Calculated properties

Compound  Space group  Functional  Result
Pt5RhSe12  C2/m  r2SCAN+rVV10  states at Fermi level with spin-orbit coupling 0.20 per eV per atom
Cd<sub>2</sub>AuAg  Fm-3m, cubic  r2SCAN  states at Fermi level with spin-orbit coupling 0.25 per eV per atom
Fe<sub>2</sub>PuAsN  Cmcm, orthorhombic  r2SCAN  states at Fermi level with spin-orbit coupling 0.69 per eV per atom
Ag8Ga6Sn  R-3  r2SCAN  states at Fermi level with spin-orbit coupling 0.34 per eV per atom
GaAuYLa  F-43m, cubic  r2SCAN  states at Fermi level with spin-orbit coupling 0.53 per eV per atom
Ga<sub>4</sub>AuPdSr<sub>2</sub>  Amm2, orthorhombic  r2SCAN  states at Fermi level with spin-orbit coupling 0.39 per eV per atom
In<sub>4</sub>PtPdSr<sub>2</sub>  Amm2, orthorhombic  r2SCAN  states at Fermi level with spin-orbit coupling 0.41 per eV per atom
Ir<sub>5</sub>Rh<sub>2</sub>Mn  I4/mmm, tetragonal  r2SCAN  states at Fermi level with spin-orbit coupling 0.97 per eV per atom; cohesive energy with spin-orbit coupling 5.84 eV/atom